Within SevenNet-l3i5 (machine-learned potential), PbCaSn2O6 in P4/mmm is found to have a unit cell volume (Z = 1) of 137.5 Å³.
Within PET-MAD-S 1.6 (machine-learned potential), In4GaAlN6 in No. 156 is found to have a unit cell volume of 167.5 Å³, a number of formula units Z of 1 and a volume per atom of 13.96 Å³.
CsWOF5 in No. 8 was studied in r2SCAN+rVV10, where its unit cell volume (Z = 2) equals 285.0 Å³.
Within DFT-PBEsol, In4PSb3 in No. 160 is found to have a unit cell volume (hexagonal axes, 24 atoms) of 773.9 Å³.
La2Sc3 in R-3m was studied in DFT-PBEsol, where its unit cell volume (hexagonal axes) equals 407.6 Å³ and its number of formula units Z equals 3.
Within SevenNet-0 (machine-learned potential), Fe7Co in No. 229 is found to have a unit cell volume (Z = 2) of 186.4 Å³.
Sr3WN4 in No. 31 was studied in DFT-r2SCAN, where its unit cell volume (Z = 2) equals 310.4 Å³.
EuPtAs in No. 109 was studied in DFT-r2SCAN, where its unit cell volume equals 266.2 Å³ and its number of formula units Z equals 4.